DFT results

When BaSbO2I (Cmcm) is calculated with r2SCAN+rVV10, the c-axis electron effective mass is 0.58 m_e, the effective electron mass in the b direction is 0.73 m_e and the m_e* along a is 0.92 m_e.